We ran r2SCAN meta-GGA on cubic GaNbO₆Pb₂ (Fm3̄m) and found that its volume of the unit cell (40 atoms) is 502.2 Å³ and its volume per atom is 12.55 Å³.
We ran PBE+D3(BJ) on LiBi7SbInTe14 (Pm) and found that its conventional cell volume (24 atoms) is 768.4 Å³ and its volume per atom is 32.02 Å³.
When MgHf5V4F30 (R-3) is calculated with r2SCAN+U, the unit-cell volume (hexagonal axes, Z = 3) is 1895 Å³.
When tetragonal Ge₂O₆SnZr (P4/mmm) is calculated with DFT-LDA, the unit cell volume (Z = 1) is 128.1 Å³.
We ran r2SCAN meta-GGA on orthorhombic zirconium pyroarsenate (ZrAs₂O₇) (P2₁2₁2₁) and found that its cell volume is 663.6 Å³ and its number of atoms in the cell is 40.
We ran r2SCAN+rVV10 on MnGeTe2 (Pmn21) and found that its unit cell volume is 229.5 Å³ and its number of atoms in the cell is 8.
When orthorhombic F₄O₄Sn₃ (Pbcn) is calculated with r2SCAN+rVV10, the cell volume (44 atoms) is 544.7 Å³.
When In3Ga3N4As2 (P3m1) is calculated with r2SCAN meta-GGA, the volume of the conventional unit cell is 202.8 Å³ and the number of formula units Z is 1.
When monoclinic As₄Ga₄In₂PSb (Pm) is calculated with DFT (PBE), the unit-cell volume (Z = 1) is 313.9 Å³ and the volume per atom is 26.15 Å³.
When monoclinic Ag₂CuSn (P2₁/m) is calculated with PET-OMAD-S (machine-learned potential), the conventional cell volume (Z = 2) is 133.8 Å³ and the volume per atom is 16.73 Å³.
When orthorhombic CuF₇FeRb (Amm2) is calculated with r2SCAN+U, the unit-cell volume is 1109 Å³ and the number of formula units Z is 8.
We ran HSE06 hybrid DFT on orthorhombic FeMn₂Sn₃ (Cmmm) (remark: doubtful) and found that its unit-cell volume (Z = 2) is 253.8 Å³.
We ran r2SCAN meta-GGA on KNbO3 (Amm2) and found that its unit cell volume is 133.0 Å³, its number of atoms in the cell is 10 and its volume per atom is 13.30 Å³.
We ran DFT-LDA on trigonal Ca₂IrZn₆ (P3̄m1) and found that its conventional cell volume (Z = 1) is 150.3 Å³.
We ran r2SCAN+rVV10 on cubic iron mononitride (FeN) (F4̄3m) and found that its cell volume (8 atoms) is 86.80 Å³.
We ran DFT (PBEsol) on tetragonal Ag₄O₃ (I4₁/amd) and found that its unit cell volume (Z = 4) is 442.7 Å³.